According to r²SCAN, Ti₅Nb₃ (Pmm2) (remark: metallic, and in good metals electrons carry most of the heat) has a bulk/shear modulus ratio of 3.85, a longitudinal wave velocity of 5.17 km s⁻¹, a sound velocity vT (shear mode) of 2.27 km s⁻¹, an average acoustic velocity of 2.57 km s⁻¹, a ΘD of 293 K and an amorphous limit of the lattice thermal conductivity of 0.80 W m-1 K-1.

At the r²SCAN level, Nb₂Pt₉Zn (P4/mmm) (remark: metallic, and in good metals electrons carry most of the heat) shows a bulk/shear modulus ratio of 2.45, a longitudinal wave velocity of 4.65 km s⁻¹, a sound velocity vT (shear mode) of 2.39 km s⁻¹, an average acoustic velocity of 2.67 km s⁻¹, a ΘD of 320 K and an amorphous limit of the lattice thermal conductivity of 0.85 W m-1 K-1.

According to r²SCAN+rVV10, Pd(NO3)2 (P21/c) has a bulk/shear modulus ratio of 2.24, a longitudinal wave velocity of 3.82 km s⁻¹, a sound velocity vT (shear mode) of 2.02 km s⁻¹, an average acoustic velocity of 2.26 km s⁻¹, a ΘD of 296 K and an amorphous limit of the lattice thermal conductivity of 0.85 W m-1 K-1.

At the r²SCAN level, SrPd₂Ga₂ (I4/mmm) (remark: metallic, and in good metals electrons carry most of the heat) shows a bulk/shear modulus ratio of 4.35, a longitudinal wave velocity of 3.83 km s⁻¹, a sound velocity vT (shear mode) of 1.61 km s⁻¹, an average acoustic velocity of 1.82 km s⁻¹, a ΘD of 198 K and an amorphous limit of the lattice thermal conductivity of 0.53 W m-1 K-1.